{"compound": "hexagonal GaP", "method": "LDA", "cell volume V [Å³]": 78.22, "number of atoms in the cell": 4}
{"compound": "FeB2", "space_group": "Pmmn", "method": "HSE06", "cell volume V (Z = 2) [Å³]": 44.40}
{"compound": "Ga5As3S3", "space_group": "No. 8", "method": "r2SCAN+rVV10", "cell volume V [Å³]": 488.2, "number of atoms in the cell": 22}
{"compound": "molybdenum phosphide (MoP2)", "space_group": "No. 36", "method": "PBE", "cell volume V (12 atoms) [Å³]": 177.5}
{"compound": "intermetallic LiNb3V8In4", "space_group": "No. 221", "method": "r2SCAN", "cell volume V (16 atoms) [Å³]": 271.4}
{"compound": "TaNbW2S7O", "space_group": "No. 8", "method": "PBE", "cell volume V (Z = 2) [Å³]": 446.7}
{"compound": "Zr2N2Te", "space_group": "No. 194", "method": "r2SCAN+rVV10", "cell volume V (10 atoms) [Å³]": 166.0}
{"compound": "Cu2NI", "space_group": "No. 119", "method": "PET-OMAD-S (machine-learned potential)", "cell volume V (8 atoms) [Å³]": 154.6}